{"compound": "Mg2Al2S5", "space_group": "P-3m1", "system": "point defect H_i, growth conditions most conducive to defect formation", "method": "r2SCAN+rVV10 with HSE06 band edges", "formation energy with Fermi level at valence band top (charge +1) [eV]": 0.08, "formation energy with Fermi level at valence band top (charge -1) [eV]": 2.78}
{"compound": "1T-PtS2", "system": "point defect F_S, growth conditions most conducive to defect formation", "method": "r2SCAN+rVV10 with HSE06 band edges", "formation energy with Fermi level at valence band top (charge +1) [eV]": 0.69, "formation energy with Fermi level at valence band top (charge 0) [eV]": 1.15, "formation energy with Fermi level at valence band top (charge -1) [eV]": 2.00}